DFT results

[DFT (r2SCAN)] tetragonal Cu2DySi2 in I4/mmm (remark: other calculations of this phase find no net moment): magnetic moment per formula unit = 4.69 μB